First-principles data

Compound & Space group & Theory & Result \\
\hline
In4P3N & P-43m & GGA-PBE & volume of the conventional unit cell 188.1 Å³; number of atoms in the cell 8; volume per atom 23.51 Å³ \\
ZnAl2S4 & Fd-3m & HSEsol & volume of the conventional unit cell (56 atoms) 985.0 Å³ \\
MoHg7P13 & P-3 & r²SCAN+rVV10 & volume of the conventional unit cell (Z = 2) 935.3 Å³ \\
LaTaAs2 & R-3m & optB88-vdW & volume of the conventional unit cell (hexagonal axes) 273.5 Å³; number of formula units Z 3 \\
HfV5W2 & I4/mmm & r²SCAN+SOC & volume of the conventional unit cell (16 atoms) 237.1 Å³ \\
Sr2CdAs2 & Cmc21 & r²SCAN & volume of the conventional unit cell 579.4 Å³; number of atoms in the cell 20 \\
Zr6Ag3Al2In & Cmmm & r²SCAN & volume of the conventional unit cell (24 atoms) 476.7 Å³; volume per atom 19.86 Å³ \\
Li2GaScO4 & P2/m & r²SCAN & volume of the conventional unit cell 75.70 Å³; number of atoms in the cell 8; volume per atom 9.462 Å³ \\
ThCr2Si2-type ScCo2Si2 & - & r²SCAN & volume of the conventional unit cell 133.9 Å³; number of formula units Z 2 \\
Hf4InC3 & P63/mmc & r²SCAN & volume of the conventional unit cell (16 atoms) 240.0 Å³ \\
WHfS2Se2 & R3m & LDA & volume of the conventional unit cell (hexagonal axes) 352.0 Å³; number of formula units Z 3; volume per atom 19.55 Å³ \\
HfTiN2 & P-6m2 & PET-OMAD-S (machine-learned potential) & volume of the conventional unit cell 41.37 Å³; number of atoms in the cell 4; volume per atom 10.34 Å³ \\